Simulation summary

According to r2SCAN, MoB<sub>2</sub> (molybdenum diboride) in Pmmn, #59 has a volume of the conventional unit cell (Z = 2) of 57.24 Å³.